Simulation summary

ScAlF6 (Fm-3m) was studied in r²SCAN, where its field gradient Vzz (Sc) equals 0.00 ×10²¹ V/m², its field gradient Vzz (Al) equals 0.00 ×10²¹ V/m², its field gradient Vzz (F) equals 9.30 ×10²¹ V/m² and its field gradient's asymmetry (F) equals 0.00. Within r²SCAN+rVV10, RbAcSeS (R3m) is found to have a field gradient Vzz (Se) of 0.71 ×10²¹ V/m², a field gradient's asymmetry (Se) of 0.00, a field gradient Vzz (S) of 0.36 ×10²¹ V/m², a field gradient's asymmetry (S) of 0.00, a quadrupole coupling size (S) of 0.604 MHz and a highest NQR line (S) of 0.302 MHz. Within r²SCAN+rVV10, HgCdSe2 (R3m) is found to have a field gradient Vzz (Cd) of 0.59 ×10²¹ V/m² and a field gradient's asymmetry (Cd) of 0.00. CaCu₂GaS₄ (I4̄2m) was studied in r²SCAN, where its field gradient Vzz (S) equals -8.47 ×10²¹ V/m², its field gradient's asymmetry (S) equals 0.05, its quadrupole coupling size (S) equals 14.2 MHz and its highest NQR line (S) equals 7.11 MHz. W₂RuIr₅ (Amm2) was studied in r²SCAN, where its field gradient Vzz (Ru) equals -3.48 ×10²¹ V/m², its field gradient's asymmetry (Ru) equals 0.35, its quadrupole coupling size (Ru) equals 38.7 MHz and its highest NQR line (Ru) equals 11.4 MHz. Within r²SCAN, TiCoPt₂ (I4/mmm) is found to have a field gradient Vzz (Ti) of -1.39 ×10²¹ V/m², a field gradient's asymmetry (Ti) of 0.00, a quadrupole coupling size (Ti) of 8.31 MHz, a highest NQR line (Ti) of 1.78 MHz, a field gradient Vzz (Co) of -4.53 ×10²¹ V/m² and a field gradient's asymmetry (Co) of 0.00. Cs₂TlNi₂F₇ (I4/mmm) was studied in r²SCAN+U, where its field gradient Vzz (Ni) equals -3.22 ×10²¹ V/m², its field gradient's asymmetry (Ni) equals 0.00, its quadrupole coupling size (Ni) equals 12.6 MHz and its highest NQR line (Ni) equals 6.31 MHz. VRuIr (Cmcm) was studied in r²SCAN, where its field gradient Vzz (V) equals 1.35 ×10²¹ V/m², its field gradient's asymmetry (V) equals 0.78, its quadrupole coupling size (V) equals 1.70 MHz, its highest NQR line (V) equals 0.341 MHz and its field gradient Vzz (Ru) equals 1.93 ×10²¹ V/m². Within r²SCAN, Sr₂PdGe₃ (Fmmm) is found to have a field gradient Vzz (Pd) of 11.6 ×10²¹ V/m², a field gradient's asymmetry (Pd) of 0.03, a quadrupole coupling size (Pd) of 186 MHz and a highest NQR line (Pd) of 55.7 MHz. La₆PdAu₂C (P2₁/c) was studied in r²SCAN, where its field gradient Vzz (Pd) equals -1.32 ×10²¹ V/m², its field gradient's asymmetry (Pd) equals 0.85, its quadrupole coupling size (Pd) equals 21.0 MHz, its highest NQR line (Pd) equals 5.70 MHz, its field gradient Vzz (C) equals 0.46 ×10²¹ V/m² and its field gradient's asymmetry (C) equals 0.76. Within r²SCAN+rVV10, La₆As₄P (Cmcm) is found to have a field gradient Vzz (P) of 2.88 ×10²¹ V/m² and a field gradient's asymmetry (P) of 0.34. Within r²SCAN, Fe₂Pd₆B (Fm3̄m) is found to have a field gradient Vzz (Fe) of 9.40 ×10²¹ V/m², a field gradient's asymmetry (Fe) of 0.00, a field gradient Vzz (Pd) of -2.51 ×10²¹ V/m², a field gradient's asymmetry (Pd) of 0.31, a quadrupole coupling size (Pd) of 40.0 MHz and a highest NQR line (Pd) of 11.8 MHz. Within r²SCAN, MnAlPa₂O₈ (C2/m) is found to have a field gradient Vzz (Mn) of 6.46 ×10²¹ V/m², a field gradient's asymmetry (Mn) of 0.58, a quadrupole coupling size (Mn) of 51.5 MHz, a highest NQR line (Mn) of 14.6 MHz, a field gradient Vzz (Al) of 5.69 ×10²¹ V/m² and a field gradient's asymmetry (Al) of 0.04. Within r²SCAN, Ca₃Pd₉B₂As (P3̄m1) is found to have a field gradient Vzz (B) of -0.05 ×10²¹ V/m², a field gradient's asymmetry (B) of 0.00, a quadrupole coupling size (B) of 0.046 MHz, a highest NQR line (B) of 0.023 MHz, a field gradient Vzz (As) of -4.28 ×10²¹ V/m² and a field gradient's asymmetry (As) of 0.00. LaAgZnAs₂ (P3m1) was studied in r²SCAN, where its field gradient Vzz (La) equals 1.95 ×10²¹ V/m², its field gradient's asymmetry (La) equals 0.00, its quadrupole coupling size (La) equals 9.71 MHz, its highest NQR line (La) equals 2.08 MHz, its field gradient Vzz (Ag) equals 2.43 ×10²¹ V/m² and its field gradient's asymmetry (Ag) equals 0.00. Ti₂CuGa (P4/mmm) was studied in r²SCAN, where its field gradient Vzz (Ti) equals -2.21 ×10²¹ V/m², its field gradient's asymmetry (Ti) equals 0.52, its quadrupole coupling size (Ti) equals 13.2 MHz, its highest NQR line (Ti) equals 2.75 MHz, its field gradient Vzz (Cu) equals -4.09 ×10²¹ V/m² and its field gradient's asymmetry (Cu) equals 0.00.